Simulation summary

* Ga2 In6 Sr1 (P4/mmm): r2SCAN elastic tensor component C11 57.9 GPa, elastic tensor component C12 36.8 GPa, elastic tensor component C13 34.2 GPa, elastic tensor component C33 57.8 GPa, elastic tensor component C44 3.0 GPa, elastic tensor component C66 16.2 GPa
* scandium(III) telluride (Sc₂Te₃) (Immm): r²SCAN+rVV10 elastic tensor component C11 89.1 GPa, elastic tensor component C12 16.9 GPa, elastic tensor component C13 20.3 GPa, elastic tensor component C22 124 GPa, elastic tensor component C23 16.4 GPa, elastic tensor component C33 52.5 GPa